Simulation summary

Q: What does r²SCAN give for Zn5Pt3 in Cmmm, #65?
A: The ε2^inter(0.5 eV) is 68, the ε2^inter(0.75 eV) is 40, the ε2^inter(1 eV) is 27, the ε2^inter(1.25 eV) is 27, the ε2^inter(1.5 eV) is 24 and the ε2^inter(2 eV) is 13.

Q: What does r2SCAN+rVV10 give for Y3LaSr4Te8 in R-3m, #166?
A: The reflectivity at 450 nm is 19 %, the reflectivity at 550 nm is 12 %, the reflectivity at 633 nm is 10 % and the reflectivity at 650 nm is 10 %.

Task: estimate the r2SCAN+U result for Cr3Ba5O13 in P21, #4.
Answer: ΔHf -2.6 eV/atom

Q: What does r²SCAN give for monostrontium ruthenate in Pnma, #62?
A: The root mean square displacement (RMSD) of O along the crystallographic a axis at 298 K is 0.088 Å, the rms displacement of O along the b axis at 298 K is 0.084 Å and the u_rms,∥c(O, 298 K) is 0.082 Å.

Q: What does r2SCAN with spin–orbit coupling give for holes in B1 magnesium selenide?
A: The thermoelectric power (TEP) at 600 K with doping of 1e+18 per cubic centimetre is 669 μV/K, the thermoelectric power (TEP) at 600 K with doping of 1e+19 per cubic centimetre is 472 μV/K, the thermoelectric power (TEP) at 600 K with doping of 1e+20 per cubic centimetre is 280 μV/K and the thermoelectric power (TEP) at 600 K with doping of 1e+21 per cubic centimetre is 124 μV/K.

Task: estimate the r²SCAN result for lanthanum oxyselenide in P-3m1, #164.
Answer: u_rms,∥c(La, 298 K) 0.069 Å, 298 K rms displacement ⟨u_⊥c²⟩^(1/2) of lanthanum atoms 0.071 Å, u_rms,∥c(O, 298 K) 0.083 Å, 298 K rms displacement ⟨u_⊥c²⟩^(1/2) of oxygen atoms 0.089 Å, u_rms,∥c(Se, 298 K) 0.076 Å and 298 K rms displacement ⟨u_⊥c²⟩^(1/2) of selenium atoms 0.084 Å

Q: What does r2SCAN+rVV10 give for CrGaTe3 in R-3, #148?
A: The sliding energy barrier is 4.35 meV/Å^2 and the sliding barrier ΔE_slide (larger value if there are two inequivalent gaps) is 4.35 meV/Å^2.

Task: estimate the r²SCAN result for V2Pd5Pt in Pbam.
Answer: max. atomic-sphere spin moment ms 1.79 μB and energy of the most stable non-altermagnetic spin configuration with respect to the most stable altermagnetic one -44 meV per magnetic atom